DFT results

With r²SCAN, we obtain for Ag2HgGeS4 (space group I-42m) a valence-band separation Ev1 − Ev2 of 0.00 eV.